1. CrUS₃ (chromium uranium sulfide) [No. 62]: r2SCAN average interband ε₂ between 800 and 2500 nm 7.0
2. Ni₃Ag₃O₄ (nickel silver oxide) [No. 166]: r2SCAN D_calc 6.473 g/cm^3, mean nearest-neighbour (NN) spacing 1.913 Å, length of lattice vector a 6.074 Å, c lattice constant 13.58 Å, avg. NN distance at the Ni site (2 neighbors) 1.808 Å
3. intermetallic BaIrAuBi₂ [No. 11]: r2SCAN+rVV10 CIELAB lightness L* 74, colour parameter a* 0.00, b* (CIELAB color) 3, CIELAB chroma C* 3
4. BaCu₂SnGe (barium copper tin germanide) [No. 107]: r2SCAN length of lattice vector a 4.500 Å, c lattice constant 10.84 Å, D_calc 6.896 g/cm^3, mean nearest-neighbour (NN) spacing 2.714 Å, shortest Ba nearest-neighbour distance 3.409 Å, longest Ba–neighbour distance in the first coordination sphere 3.966 Å